We ran r²SCAN on NaCaNi2N2 (space group P42/nnm, no. 134) and found that its B0 is 99 GPa.

We ran r²SCAN on MnPt5Cu2 (space group I4/mmm) and found that its B0 is 219 GPa.

We ran r²SCAN on HfPd5Ag2 (space group I4/mmm, no. 139) and found that its B0 is 158 GPa.

We ran PET-OMAD-S (machine-learned potential) on Nb2MoRh (space group Fm-3m) and found that its B0 is 213 GPa.

When In4Se3 (space group Pnnm) is calculated with r²SCAN+rVV10, the B0 is 34 GPa.

When Cu2HgIn2S5 (space group Cm) is calculated with r²SCAN, the B0 is 69 GPa.

We ran r²SCAN on LaCu3Si (space group I4mm) and found that its B0 is 104 GPa.

We ran r²SCAN on Ca2C (space group P42/mnm, no. 136) and found that its B0 is 50 GPa.

We ran r²SCAN on Fe2B7 (space group Pbam, no. 55) and found that its B0 is 267 GPa.

We ran GGA-PBEsol on Y3AgAl3Ge2 (space group P-62m, no. 189) and found that its B0 is 88 GPa.

When Ba3(BO3)As (space group P63/mmc, no. 194) is calculated with r²SCAN, the B0 is 49 GPa.

We ran r²SCAN on Li2BeGeSe4 (space group I-4) and found that its B0 is 42 GPa.